chalcopyrite BeGeP2 by r²SCAN+rVV10 → lattice thermal conductivity κ_a at room temperature from r2SCAN BTE calculations 65.95 W/mK, phonon thermal conductivity along b at room temperature from r²SCAN Boltzmann transport calculations 65.95 W/mK, lattice thermal conductivity κ_L in the c direction at room temperature from the phonon BTE with the r2SCAN functional 69.01 W/mK, mean free path above which phonons carry half of the heat at room temperature (Boltzmann transport, r²SCAN) 517.2 nm, isotope-pure κ_ph at room temperature, averaged over directions (BTE, r2SCAN) 80.25 W/mK, four-phonon scattering fraction for heat-carrying modes at room temperature from the Boltzmann transport equation with r2SCAN 5.3 %
BiSc3S6 (bismuth scandium sulfide) (P2_1/m) by r²SCAN → lattice thermal conductivity κ_a at room temperature from r2SCAN BTE calculations 1.00 W/mK, phonon thermal conductivity along b at room temperature from r²SCAN Boltzmann transport calculations 2.43 W/mK, lattice thermal conductivity κ_L in the c direction at room temperature from the phonon BTE with the r2SCAN functional 1.39 W/mK, mean free path above which phonons carry half of the heat at room temperature (Boltzmann transport, r²SCAN) 5.3 nm, isotope-pure κ_ph at room temperature, averaged over directions (BTE, r2SCAN) 1.61 W/mK, four-phonon scattering fraction for heat-carrying modes at room temperature from the Boltzmann transport equation with r2SCAN 10.3 %
CaZnO2 (Pna21) by r²SCAN → lattice thermal conductivity κ_a at room temperature from r2SCAN BTE calculations 5.58 W/mK, phonon thermal conductivity along b at room temperature from r²SCAN Boltzmann transport calculations 6.30 W/mK, lattice thermal conductivity κ_L in the c direction at room temperature from the phonon BTE with the r2SCAN functional 7.66 W/mK, mean free path above which phonons carry half of the heat at room temperature (Boltzmann transport, r²SCAN) 15.8 nm, isotope-pure κ_ph at room temperature, averaged over directions (BTE, r2SCAN) 6.62 W/mK, four-phonon scattering fraction for heat-carrying modes at room temperature from the Boltzmann transport equation with r2SCAN 11.9 %
half-Heusler TiPdSn by r²SCAN+rVV10 → lattice thermal conductivity κ_a at room temperature from r2SCAN BTE calculations 15.60 W/mK, phonon thermal conductivity along b at room temperature from r²SCAN Boltzmann transport calculations 15.60 W/mK, lattice thermal conductivity κ_L in the c direction at room temperature from the phonon BTE with the r2SCAN functional 15.60 W/mK, mean free path above which phonons carry half of the heat at room temperature (Boltzmann transport, r²SCAN) 102.0 nm, isotope-pure κ_ph at room temperature, averaged over directions (BTE, r2SCAN) 16.32 W/mK, four-phonon scattering fraction for heat-carrying modes at room temperature from the Boltzmann transport equation with r2SCAN 4.6 %
LaIrO3 (Pnma) by r²SCAN → lattice thermal conductivity κ_a at room temperature from r2SCAN BTE calculations 7.50 W/mK, phonon thermal conductivity along b at room temperature from r²SCAN Boltzmann transport calculations 6.00 W/mK, lattice thermal conductivity κ_L in the c direction at room temperature from the phonon BTE with the r2SCAN functional 6.44 W/mK, mean free path above which phonons carry half of the heat at room temperature (Boltzmann transport, r²SCAN) 25.9 nm, isotope-pure κ_ph at room temperature, averaged over directions (BTE, r2SCAN) 6.68 W/mK, four-phonon scattering fraction for heat-carrying modes at room temperature from the Boltzmann transport equation with r2SCAN 5.7 %
Ca4Fe9O17 (calcium iron oxide) (C2) by r²SCAN+rVV10 (remark: without scattering by electrons or spins) → lattice thermal conductivity κ_a at room temperature from r2SCAN BTE calculations 5.99 W/mK, phonon thermal conductivity along b at room temperature from r²SCAN Boltzmann transport calculations 5.90 W/mK, lattice thermal conductivity κ_L in the c direction at room temperature from the phonon BTE with the r2SCAN functional 4.29 W/mK, isotope-pure κ_ph at room temperature, averaged over directions (BTE, r2SCAN) 5.40 W/mK, r2SCAN Boltzmann-transport lattice thermal conductivity κ_l along the best-conducting direction at room temperature 5.99 W/mK
Mg2HgCdS4 (I-42m) by r²SCAN+rVV10 → lattice thermal conductivity κ_a at room temperature from r2SCAN BTE calculations 4.19 W/mK, phonon thermal conductivity along b at room temperature from r²SCAN Boltzmann transport calculations 4.19 W/mK, lattice thermal conductivity κ_L in the c direction at room temperature from the phonon BTE with the r2SCAN functional 1.96 W/mK, mean free path above which phonons carry half of the heat at room temperature (Boltzmann transport, r²SCAN) 14.4 nm, isotope-pure κ_ph at room temperature, averaged over directions (BTE, r2SCAN) 3.50 W/mK, four-phonon scattering fraction for heat-carrying modes at room temperature from the Boltzmann transport equation with r2SCAN 26.4 %
InAsS4 (I-4) by r²SCAN+rVV10 → lattice thermal conductivity κ_a at room temperature from r2SCAN BTE calculations 2.19 W/mK, phonon thermal conductivity along b at room temperature from r²SCAN Boltzmann transport calculations 2.19 W/mK, lattice thermal conductivity κ_L in the c direction at room temperature from the phonon BTE with the r2SCAN functional 3.37 W/mK, mean free path above which phonons carry half of the heat at room temperature (Boltzmann transport, r²SCAN) 33.0 nm, isotope-pure κ_ph at room temperature, averaged over directions (BTE, r2SCAN) 2.60 W/mK, four-phonon scattering fraction for heat-carrying modes at room temperature from the Boltzmann transport equation with r2SCAN 12.4 %
BiSbTe3 (R3m) by r²SCAN+rVV10 → lattice thermal conductivity κ_a at room temperature from r2SCAN BTE calculations 1.85 W/mK, phonon thermal conductivity along b at room temperature from r²SCAN Boltzmann transport calculations 1.85 W/mK, lattice thermal conductivity κ_L in the c direction at room temperature from the phonon BTE with the r2SCAN functional 0.63 W/mK, mean free path above which phonons carry half of the heat at room temperature (Boltzmann transport, r²SCAN) 20.8 nm, isotope-pure κ_ph at room temperature, averaged over directions (BTE, r2SCAN) 1.45 W/mK, four-phonon scattering fraction for heat-carrying modes at room temperature from the Boltzmann transport equation with r2SCAN 8.2 %; vs observed: BiSbTe3 (R-3m): thermal conductivity 0.6 W/(m K) (single crystal, in the basal plane, 298 K, lattice part, p-type), thermal conductivity 1 W/(m K) (lattice part, p-type)
ZnGaAsS (R3m) by r²SCAN → lattice thermal conductivity κ_a at room temperature from r2SCAN BTE calculations 20.39 W/mK, phonon thermal conductivity along b at room temperature from r²SCAN Boltzmann transport calculations 20.39 W/mK, lattice thermal conductivity κ_L in the c direction at room temperature from the phonon BTE with the r2SCAN functional 19.96 W/mK, mean free path above which phonons carry half of the heat at room temperature (Boltzmann transport, r²SCAN) 197.6 nm, isotope-pure κ_ph at room temperature, averaged over directions (BTE, r2SCAN) 20.82 W/mK, four-phonon scattering fraction for heat-carrying modes at room temperature from the Boltzmann transport equation with r2SCAN 9.8 %
Hg2ZnTe3 (Cc) by r²SCAN+rVV10 → lattice thermal conductivity κ_a at room temperature from r2SCAN BTE calculations 0.59 W/mK, phonon thermal conductivity along b at room temperature from r²SCAN Boltzmann transport calculations 0.47 W/mK, lattice thermal conductivity κ_L in the c direction at room temperature from the phonon BTE with the r2SCAN functional 0.62 W/mK, mean free path above which phonons carry half of the heat at room temperature (Boltzmann transport, r²SCAN) 32.0 nm, isotope-pure κ_ph at room temperature, averaged over directions (BTE, r2SCAN) 0.57 W/mK, four-phonon scattering fraction for heat-carrying modes at room temperature from the Boltzmann transport equation with r2SCAN 32.8 %
SrMg2(PO4)2 (P-3) by r²SCAN → lattice thermal conductivity κ_a at room temperature from r2SCAN BTE calculations 1.95 W/mK, phonon thermal conductivity along b at room temperature from r²SCAN Boltzmann transport calculations 1.95 W/mK, lattice thermal conductivity κ_L in the c direction at room temperature from the phonon BTE with the r2SCAN functional 1.74 W/mK, mean free path above which phonons carry half of the heat at room temperature (Boltzmann transport, r²SCAN) 4.4 nm, isotope-pure κ_ph at room temperature, averaged over directions (BTE, r2SCAN) 1.89 W/mK, four-phonon scattering fraction for heat-carrying modes at room temperature from the Boltzmann transport equation with r2SCAN 28.4 %
Sc2OSe2 (C2/m) by r²SCAN → lattice thermal conductivity κ_a at room temperature from r2SCAN BTE calculations 5.92 W/mK, phonon thermal conductivity along b at room temperature from r²SCAN Boltzmann transport calculations 10.72 W/mK, lattice thermal conductivity κ_L in the c direction at room temperature from the phonon BTE with the r2SCAN functional 4.25 W/mK, mean free path above which phonons carry half of the heat at room temperature (Boltzmann transport, r²SCAN) 34.8 nm, isotope-pure κ_ph at room temperature, averaged over directions (BTE, r2SCAN) 7.25 W/mK, four-phonon scattering fraction for heat-carrying modes at room temperature from the Boltzmann transport equation with r2SCAN 7.8 %
BeGeSbP (Cc) by r²SCAN → lattice thermal conductivity κ_a at room temperature from r2SCAN BTE calculations 32.10 W/mK, phonon thermal conductivity along b at room temperature from r²SCAN Boltzmann transport calculations 30.79 W/mK, lattice thermal conductivity κ_L in the c direction at room temperature from the phonon BTE with the r2SCAN functional 33.68 W/mK, mean free path above which phonons carry half of the heat at room temperature (Boltzmann transport, r²SCAN) 406.9 nm, isotope-pure κ_ph at room temperature, averaged over directions (BTE, r2SCAN) 34.02 W/mK, four-phonon scattering fraction for heat-carrying modes at room temperature from the Boltzmann transport equation with r2SCAN 6.0 %
Cu2TeSe3 (Cc) by r²SCAN → lattice thermal conductivity κ_a at room temperature from r2SCAN BTE calculations 1.09 W/mK, phonon thermal conductivity along b at room temperature from r²SCAN Boltzmann transport calculations 0.83 W/mK, lattice thermal conductivity κ_L in the c direction at room temperature from the phonon BTE with the r2SCAN functional 0.92 W/mK, mean free path above which phonons carry half of the heat at room temperature (Boltzmann transport, r²SCAN) 27.5 nm, isotope-pure κ_ph at room temperature, averaged over directions (BTE, r2SCAN) 0.92 W/mK, four-phonon scattering fraction for heat-carrying modes at room temperature from the Boltzmann transport equation with r2SCAN 14.5 %
Pr2OCl3 (C2/m) by r²SCAN+rVV10 → lattice thermal conductivity κ_a at room temperature from r2SCAN BTE calculations 2.36 W/mK, phonon thermal conductivity along b at room temperature from r²SCAN Boltzmann transport calculations 6.13 W/mK, lattice thermal conductivity κ_L in the c direction at room temperature from the phonon BTE with the r2SCAN functional 2.22 W/mK, mean free path above which phonons carry half of the heat at room temperature (Boltzmann transport, r²SCAN) 35.4 nm, isotope-pure κ_ph at room temperature, averaged over directions (BTE, r2SCAN) 3.79 W/mK, four-phonon scattering fraction for heat-carrying modes at room temperature from the Boltzmann transport equation with r2SCAN 5.0 %
Sc2TeSe2 (Immm) by r²SCAN → lattice thermal conductivity κ_a at room temperature from r2SCAN BTE calculations 7.41 W/mK, phonon thermal conductivity along b at room temperature from r²SCAN Boltzmann transport calculations 6.79 W/mK, lattice thermal conductivity κ_L in the c direction at room temperature from the phonon BTE with the r2SCAN functional 4.73 W/mK, mean free path above which phonons carry half of the heat at room temperature (Boltzmann transport, r²SCAN) 35.5 nm, isotope-pure κ_ph at room temperature, averaged over directions (BTE, r2SCAN) 6.40 W/mK, 4ph share of heat-carrying phonon scattering at room temperature in r2SCAN 14.1 %
MgCdTe2 (magnesium cadmium telluride) (P-4m2) by r²SCAN → lattice thermal conductivity κ_a at room temperature from r2SCAN BTE calculations 6.25 W/mK, phonon thermal conductivity along b at room temperature from r²SCAN Boltzmann transport calculations 6.25 W/mK, lattice thermal conductivity κ_L in the c direction at room temperature from the phonon BTE with the r2SCAN functional 5.36 W/mK, mean free path above which phonons carry half of the heat at room temperature (Boltzmann transport, r²SCAN) 108.7 nm, isotope-pure κ_ph at room temperature, averaged over directions (BTE, r2SCAN) 6.10 W/mK, four-phonon scattering fraction for heat-carrying modes at room temperature from the Boltzmann transport equation with r2SCAN 21.7 %
Cu2In2TeS3 (C2) by r²SCAN → lattice thermal conductivity κ_a at room temperature from r2SCAN BTE calculations 6.35 W/mK, phonon thermal conductivity along b at room temperature from r²SCAN Boltzmann transport calculations 5.96 W/mK, lattice thermal conductivity κ_L in the c direction at room temperature from the phonon BTE with the r2SCAN functional 6.59 W/mK, mean free path above which phonons carry half of the heat at room temperature (Boltzmann transport, r²SCAN) 137.8 nm, isotope-pure κ_ph at room temperature, averaged over directions (BTE, r2SCAN) 6.31 W/mK, four-phonon scattering fraction for heat-carrying modes at room temperature from the Boltzmann transport equation with r2SCAN 16.7 %
Ba2Hf7O16 (barium hafnium oxide) (R-3) by r²SCAN → lattice thermal conductivity κ_a at room temperature from r2SCAN BTE calculations 3.90 W/mK, phonon thermal conductivity along b at room temperature from r²SCAN Boltzmann transport calculations 3.90 W/mK, lattice thermal conductivity κ_L in the c direction at room temperature from the phonon BTE with the r2SCAN functional 6.01 W/mK, mean free path above which phonons carry half of the heat at room temperature (Boltzmann transport, r²SCAN) 29.1 nm, isotope-pure κ_ph at room temperature, averaged over directions (BTE, r2SCAN) 4.61 W/mK, four-phonon scattering fraction for heat-carrying modes at room temperature from the Boltzmann transport equation with r2SCAN 9.0 %
CaMg(PO4)F (C2/c) by r²SCAN → lattice thermal conductivity κ_a at room temperature from r2SCAN BTE calculations 1.93 W/mK, phonon thermal conductivity along b at room temperature from r²SCAN Boltzmann transport calculations 2.07 W/mK, lattice thermal conductivity κ_L in the c direction at room temperature from the phonon BTE with the r2SCAN functional 1.94 W/mK, mean free path above which phonons carry half of the heat at room temperature (Boltzmann transport, r²SCAN) 1.7 nm, isotope-pure κ_ph at room temperature, averaged over directions (BTE, r2SCAN) 2.03 W/mK, four-phonon scattering fraction for heat-carrying modes at room temperature from the Boltzmann transport equation with r2SCAN 20.0 %